Computed values

Measurements on bulk SnTe (NaCl type, Fm-3m) find a band gap of 0.3 eV. With vdW-DF2, we obtain for the (11-20) surface of rock-salt SnTe (space group Fm-3m) (8.9 Å film) a calculated bandgap of 0.42 eV.
Calculations on holes in ThSiS (space group I4/mmm) with r2SCAN+SOC (remark: The undoped crystal's own electrons and holes change the coefficient by 10 μV/K or more up to 10²¹ per cm³ at 300 K, up to 10²¹ at 600 K and up to 10²¹ at 900 K, and the second set's often at heavier doping and lower temperature too. Those values hang on the overlap, and on giving electrons and holes the same relaxation time. r2SCAN can close a real gap. HSE06 gives these bands no gap) yield a Seebeck coefficient (1e+18 cm⁻³ doping, 600 K) of 61 μV K⁻¹, a Seebeck coefficient (1e+19 cm⁻³ doping, 600 K) of 61 μV K⁻¹, a Seebeck coefficient (1e+20 cm⁻³ doping, 600 K) of 62 μV K⁻¹ and a Seebeck coefficient (1e+21 cm⁻³ doping, 600 K) of 40 μV K⁻¹.
Calculations on C2H10K4N2OPbSe4 (space group P-1) with r2SCAN+rVV10 yield an electron effective mass at 6° from the normal to the ac plane of 1.1 m₀, an effective electron mass at 5° to the [10−1] direction of 1.9 m₀ and an electron effective mass at 27° from the normal to the bc plane of 3.5 m₀.
With r2SCAN+rVV10 and HSE06, we obtain for Mg3MnSe4 (magnesium manganese selenide) (space group Pmn21) (remark: signs depend on the cell's orientation) a piezoelectric coefficient e15 of 0.15 C/m², a piezoelectric coefficient e24 of 0.15 C/m², a piezoelectric coefficient e31 of 0.20 C/m², a piezoelectric coefficient e32 of 0.20 C/m² and a piezoelectric coefficient e33 of -0.44 C/m².